Formula & Space group & Method & Result \\
\hline
Pt$_{2}$AgIn & Cmmm, no. 65 & r2SCAN meta-GGA & orbital-resolved DOS at E$_{F}$ for Pt 5d (eV⁻¹ per Pt atom) 0.28; orbital-resolved DOS at E$_{F}$ for Ag 4d (eV⁻¹ per Ag atom) 0.085; orbital-resolved DOS at E$_{F}$ for In 5s (eV⁻¹ per In atom) 0.041; orbital-resolved DOS at E$_{F}$ for In 5p (eV⁻¹ per In atom) 0.25 \\
YIr4Zn8 & I4/mmm & r2SCAN meta-GGA & orbital-resolved DOS at E$_{F}$ for Y 4d (eV⁻¹ per Y atom) 0.66; orbital-resolved DOS at E$_{F}$ for Ir 5d (eV⁻¹ per Ir atom) 0.41; orbital-resolved DOS at E$_{F}$ for Zn 3d (eV⁻¹ per Zn atom) 0.013 \\